First-principles data

According to HSE06 hybrid DFT, the point defect V_Ca in brownmillerite C2A has a 0–0 transition energy for electron capture starting from charge state -1 of 4.55 eV, a relaxation energy for electron capture in charge state -1 of 1.22 eV, a mean phonon energy Eph for capture of an electron by the -1 charge state of 68 meV, a lower bound on the electron–phonon coupling strength (Huang–Rhys S) for electron capture at defect charge -1 of 18.0, a classical electron capture barrier ΔEb (initial charge -1) of 2.29 eV and a PL peak position for radiative electron capture by the -1 charge state of 3.34 eV.
According to r2SCAN meta-GGA, the (101) facet of TaCo4Ga3 [I4/mmm] (outermost layer a half layer of Ga, subsurface Co, Ga, Co and Ta) has a local magnetic moment of the topmost Co atoms of 1.54 μB.
At the r²SCAN+rVV10 level, KSrNpBr6 [P-31c] shows a magnetic moment of 0.0 μ_B/atom.
According to SevenNet-l3i5 (machine-learned potential), Ba2AuCu [Fm-3m] (on the lattice of Ca2AuCu) has a lowest zone-centre optic mode frequency (negative when imaginary) of 84.33 cm^-1.
At the r2SCAN meta-GGA level, AgZn6Al2 [C2/m] shows an imaginary part of the dielectric constant due to interband transitions at 3 eV of 19 and an imaginary part of the dielectric constant due to interband transitions at 5 eV of 3.0.
At the r2SCAN meta-GGA level, hedyphane (Ca2Pb3(AsO4)3Cl) shows a first-neighbor distance r(As–O) of 1.68 Å, a first-neighbor distance r(Pb–O) of 2.38 Å, a first-neighbor distance r(Ca–O) of 2.42 Å and a first-neighbor distance r(Pb–Cl) of 3.11 Å.
According to r2SCAN meta-GGA, Cu3V2O9(O2) [C2/m] has a hole effective mass along the b axis of 2.1 m0 and a hole mass along the a-axis of 7.6 m0.
At the r2SCAN meta-GGA level, the (041) surface of ScMg2Pt [Cmcm] shows an electron work function of 3.3 eV.
According to PBEsol+DMFT at 600 K with a fixed double counting, ThFe2GaC [Cmcm] (double counting: fixed, bands: pbesol, kelvin: 600) has a percentage of magnetic-ion-derived states at the poorer edge of the DMFT gap Eg, reported as 0 if Eg is zero or set by a wide band of 0.00 %.
According to r²SCAN+rVV10, LaBiOS2 [P4/nmm] has an electron band mass of 0.21 m0.
According to r2SCAN meta-GGA, beta-hafnium molybdate [C2/c] (under uniaxial strain of +1.5% in the [100] direction) has a lowest zone-centre optic mode frequency (negative when imaginary) of 66.44 cm^-1.
According to r²SCAN with HSE06 band edges, the point defect V_Ca in ordered Ba1.5Ca0.5Si [Ibam] (Δμ at the growth limit of lowest defect ΔHf) (remark: further charges may be stable) has an energy of defect formation with the Fermi level at the gap centre of 1.69 eV.
At the r²SCAN+rVV10 level, trigonal SiTe2(01-11) deposited on cubic Sr3SnO(110) shows a separation work of 1.13 J/m2, a minimum distance across the interface d_min of 2.97 Å and a contact potential difference (CPD) of 2.94 eV.
According to r2SCAN meta-GGA, Mn2ZnC [P63/mmc] has a ρλ product along the least favorable axis of 28.5 ×10⁻¹⁶ Ω m².
At the r2SCAN meta-GGA level, ordered Ti2BiSb2.5As0.5 [Amm2] (+2.4% (010) biaxial strain) shows a V/N of 22 Å³/atom.
According to rev-vdW-DF2, GeBiSe3 [R-3] has a lowest zone-centre optic mode frequency (negative when imaginary) of 31.54 cm^-1.
According to r2SCAN meta-GGA, LaHgGa2Al4 [P4/mmm] (remark: without LO-TO splitting) has a maximum zone-center phonon frequency (no LO-TO splitting) of 314 cm^-1.
According to r2SCAN meta-GGA, YMnGe [Pnma] has a reflectance (λ = 450 nm) of 43 %, a reflectance (λ = 550 nm) of 47 %, a reflectance (λ = 633 nm) of 48 % and a reflectance (λ = 650 nm) of 48 %.
At the r²SCAN + SOC level, FePt4Cu3 [P4/mmm] shows a spin magnetisation of 0.45 T.
According to r2SCAN meta-GGA, LiSrNb2O6F [I-4m2] has a mean Li Bader volume of 3.7 Å^3, a mean Sr Bader volume of 15.3 Å^3, a mean Nb Bader volume of 9.6 Å^3, a mean O Bader volume of 16.4 Å^3 and a mean F Bader volume of 11.4 Å^3.
At the r2SCAN meta-GGA level, TiCoAl5 [P4/mmm] shows a first-neighbor distance r(Co–Al) of 2.40 Å, a nearest-neighbour Al–Al distance of 2.60 Å and a first-neighbor distance r(Ti–Al) of 2.80 Å.
According to HSE06 hybrid DFT, BaTaO3 [Pm-3m] has a V/N of 14 Å³/atom.
According to r2SCAN meta-GGA, Sc6ZnAl5 [Cmmm] has a unit-cell parameter a of 4.752 Å, a b of 14.27 Å, a c-axis lattice parameter of 6.765 Å, a density of 3.402 g/cc and an average nearest-neighbor distance ⟨dNN⟩ of 2.900 Å.
According to HSE06+D3(BJ), AsOF [Pna21] has a lowest zone-centre optic mode frequency (negative when imaginary) of 49.97 cm^-1.
According to r2SCAN meta-GGA, BaPd5Si2 [Immm] has a reflectance (λ = 450 nm) of 50 %, a reflectance (λ = 550 nm) of 52 %, a reflectance (λ = 633 nm) of 53 % and a reflectance (λ = 650 nm) of 54 %.
At the DFT (PBEsol) level, the (101) surface of La4Y4Sc [I4/mmm] (9.1 Å film) shows an average nearest-neighbor distance ⟨dNN⟩ of 3.361 Å, a slab thickness d between the centres of the outermost atoms of 7.494 Å and a shortest interatomic distance d_min of 3.327 Å.
At the r²SCAN+rVV10 level, Mn3Cr3Te8 [R-3m] shows a DOS at EF with SOC of 0.20 per eV per atom.
According to r2SCAN meta-GGA, Sc5Ag [P4/mmm] has a ρλ product along the least favorable axis of 42.0 ×10⁻¹⁶ Ω m² and a spin polarization of the current of -4 %.
At the r²SCAN+rVV10 level, AlPSe2S2 [P222] shows an energy above the convex hull of 35 meV/atom, an atomization energy per atom of 3.69 eV/atom and a density of 2.86 g/cc.
At the r2SCAN meta-GGA level, Zr3Zn2Al [Cmmm] shows an unscreened Drude plasma energy of 3.18 eV, a lowest bare plasma energy over all polarisations of 2.43 eV, an energy of the lowest-lying plasmon of 15.62 eV, a solar absorptance αs (opaque) of 44 %, a luminous transmittance of a 10 nm thick film of 19 % and a hyperbolic window width of 0.00 eV.
According to DFT (PBEsol), B2NP [P-4m2] (pressurized to 4 GPa) has a lowest zone-centre optic mode frequency (negative when imaginary) of 255.9 cm^-1, a Tr(κL)/3 at room temperature of 114.4 W m-1 K-1, a phonon thermal conductivity κph in the plane normal to c at room temperature of 124.5 W m-1 K-1, a c-axis component of the lattice thermal conductivity tensor at room temperature of 94.22 W m-1 K-1 and an average κL at room temperature (isotopically pure) of 121.7 W m-1 K-1.
According to HSE06 hybrid DFT, CrTe2 [Pa-3] has an electronic DOS in a window of about ±0.4 eV centered on the Fermi energy of 0.346 states/eV per atom, a near-EF spin polarization of 78.36 % and a highest spin magnetic moment among all atomic sites of 4.022 μB.